NaLi2AcBi2 in P-3m1 by r²SCAN -> unit-cell volume 163.7 Å³, number of atoms in the cell 6
AgSiTe2 in P-1, no. 2 by r2SCAN+rVV10 -> unit-cell volume (16 atoms) 472.8 Å³
WTeO6 in R-3, no. 148 by PET-OMat-S (machine-learned potential) -> unit-cell volume (hexagonal axes, 24 atoms) 309.0 Å³
NaO in P6_3/mmc, no. 194 by r²SCAN -> unit-cell volume 63.05 Å³, number of atoms in the cell 4